Calculated properties

With r²SCAN+rVV10, we obtain for K3Cu3As2 [R-3m] a unit-cell volume (hexagonal axes) of 571.7 Å³ and a number of formula units Z of 3.

Calculations on Cu [Fm-3m] with r²SCAN yield a unit-cell volume of 45.96 Å³ and a number of atoms in the cell of 4.

Calculations on KFePb₂O₆ [R3, No. 146] with MACE-MPA-0 (machine-learned potential) (remark: not the ground state; doubtful: it relaxed to a cell whose proportions differ from the given one's by over 8%) yield a unit cell volume (hexagonal axes, Z = 3) of 437.7 Å³.

With r²SCAN, we obtain for Li2HgSiSe3Te [Cc] a unit cell volume (32 atoms) of 835.4 Å³.